Simulation summary

GaCoF6 in R-3, at 5 GPa | GGA-PBEsol | volume per atom 10.7 A^3/atom
CoAl2Si2 in #12 | r²SCAN | E_form -0.21 eV atom⁻¹